r²SCAN predicts that Ir2ZnGe [P4/mmm] has a resistivity–mean free path product along the worst axis of 18.9 ×10⁻¹⁶ Ω m².

r²SCAN gives LaPt2AuSi [P4/nmm] a resistivity–mean free path product along the worst axis of 24.5 ×10⁻¹⁶ Ω m².

r²SCAN gives Pt3Cu5 [Cmmm] a resistivity–mean free path product along the worst axis of 11.2 ×10⁻¹⁶ Ω m².

r²SCAN predicts that Ti3PdPt2 [Cmmm] has a resistivity–mean free path product along the worst axis of 12.4 ×10⁻¹⁶ Ω m².

r²SCAN gives Y2PtZn [P2_1/m] a resistivity–mean free path product along the worst axis of 24.6 ×10⁻¹⁶ Ω m².

r²SCAN gives ordered YTe0.25S0.75 [P6_3/mmc] a resistivity–mean free path product along the worst axis of 80.3 ×10⁻¹⁶ Ω m².

r²SCAN predicts that La2Rh4Ge3Bi [P-4m2] has a resistivity–mean free path product along the worst axis of 47.4 ×10⁻¹⁶ Ω m².

r²SCAN predicts that Ca2Ir2GaGe3 [Cm] has a resistivity–mean free path product along the worst axis of 25.2 ×10⁻¹⁶ Ω m².

r²SCAN predicts that Sr4PtCu3 [Pmm2] has a resistivity–mean free path product along the worst axis of 46.5 ×10⁻¹⁶ Ω m².

r²SCAN predicts that Sc6Si2SeS3 [C2/m] has a resistivity–mean free path product along the worst axis of 25.4 ×10⁻¹⁶ Ω m².

r2SCAN+U predicts that Ba3Fe2TiO9 [P-3m1] has a resistivity–mean free path product along the worst axis of 78.1 ×10⁻¹⁶ Ω m² and a spin polarization of the current of 82 %.

r²SCAN gives La4CO2S [P2/m] a resistivity–mean free path product along the worst axis of 22.1 ×10⁻¹⁶ Ω m².